DFT results

Sc4PdAl (F-43m)
functional: r²SCAN
electric field gradient (EFG) Vzz at palladium nuclei: 14.7 ×10²¹ V/m²
EFG asymmetry (Pd): 0.00
Pd quadrupolar coupling magnitude: 234 MHz
highest zero-field quadrupole resonance frequency of the Pd nuclei: 70.2 MHz
electric field gradient (EFG) Vzz at aluminum nuclei: 1.50 ×10²¹ V/m²
EFG asymmetry (Al): 0.00

Sr2CaReO6 (P21/c)
functional: r²SCAN
electric field gradient (EFG) Vzz at strontium nuclei: -4.53 ×10²¹ V/m²
EFG asymmetry (Sr): 0.37
Sr quadrupolar coupling magnitude: 33.4 MHz
highest zero-field quadrupole resonance frequency of the Sr nuclei: 5.50 MHz
electric field gradient (EFG) Vzz at calcium nuclei: 0.92 ×10²¹ V/m²
EFG asymmetry (Ca): 0.58

SnRu₄Y₅ (P4/mmm)
functional: r²SCAN
electric field gradient (EFG) Vzz at tin nuclei: -12.0 ×10²¹ V/m²
EFG asymmetry (Sn): 0.00

Ga₂RhMg (Cmcm)
functional: r²SCAN
electric field gradient (EFG) Vzz at gallium nuclei: -8.03 ×10²¹ V/m²
EFG asymmetry (Ga): 0.00
Ga quadrupolar coupling magnitude: 33.2 MHz
highest zero-field quadrupole resonance frequency of the Ga nuclei: 16.6 MHz

FeMg₂SrH₈ (P3̄m1)
functional: r²SCAN
electric field gradient (EFG) Vzz at strontium nuclei: -3.42 ×10²¹ V/m²
EFG asymmetry (Sr): 0.00
Sr quadrupolar coupling magnitude: 25.3 MHz
highest zero-field quadrupole resonance frequency of the Sr nuclei: 4.21 MHz
electric field gradient (EFG) Vzz at magnesium nuclei: -0.41 ×10²¹ V/m²
EFG asymmetry (Mg): 0.00

VNaK₂I₆ (R3̄)
functional: r2SCAN+U+rVV10
electric field gradient (EFG) Vzz at iodine nuclei: 31.2 ×10²¹ V/m²
EFG asymmetry (I): 0.18
I quadrupolar coupling magnitude: 519 MHz
highest zero-field quadrupole resonance frequency of the I nuclei: 155 MHz

Ga₂Rh₅NbY₂ (P4/mbm)
functional: r²SCAN
electric field gradient (EFG) Vzz at gallium nuclei: -2.53 ×10²¹ V/m²
EFG asymmetry (Ga): 0.70
Ga quadrupolar coupling magnitude: 10.5 MHz
highest zero-field quadrupole resonance frequency of the Ga nuclei: 5.65 MHz

SnAl₅Ca₃Ba₂ (P6̄m2)
functional: r²SCAN
electric field gradient (EFG) Vzz at barium nuclei: -0.31 ×10²¹ V/m²
EFG asymmetry (Ba): 0.00
Ba quadrupolar coupling magnitude: 1.77 MHz
highest zero-field quadrupole resonance frequency of the Ba nuclei: 0.885 MHz
electric field gradient (EFG) Vzz at tin nuclei: 9.15 ×10²¹ V/m²
EFG asymmetry (Sn): 0.00

Rh₄Ni₃Cr₂ (C2/m)
functional: r²SCAN
electric field gradient (EFG) Vzz at chromium nuclei: -1.70 ×10²¹ V/m²
EFG asymmetry (Cr): 0.75
Cr quadrupolar coupling magnitude: 6.15 MHz
highest zero-field quadrupole resonance frequency of the Cr nuclei: 3.35 MHz

CuZr₂La (P4mm)
functional: r²SCAN
electric field gradient (EFG) Vzz at lanthanum nuclei: -21.6 ×10²¹ V/m²
EFG asymmetry (La): 0.00
La quadrupolar coupling magnitude: 108 MHz
highest zero-field quadrupole resonance frequency of the La nuclei: 23.1 MHz
electric field gradient (EFG) Vzz at copper nuclei: -2.53 ×10²¹ V/m²
EFG asymmetry (Cu): 0.00

LiI·H₂O (Pmma)
functional: r2SCAN+rVV10
electric field gradient (EFG) Vzz at iodine nuclei: -7.06 ×10²¹ V/m²
EFG asymmetry (I): 0.17
I quadrupolar coupling magnitude: 118 MHz
highest zero-field quadrupole resonance frequency of the I nuclei: 35.1 MHz

ZnLa₂ (I4/mmm)
functional: r²SCAN
electric field gradient (EFG) Vzz at lanthanum nuclei: 6.20 ×10²¹ V/m²
EFG asymmetry (La): 0.00
La quadrupolar coupling magnitude: 30.9 MHz
highest zero-field quadrupole resonance frequency of the La nuclei: 6.62 MHz
electric field gradient (EFG) Vzz at zinc nuclei: -1.29 ×10²¹ V/m²
EFG asymmetry (Zn): 0.00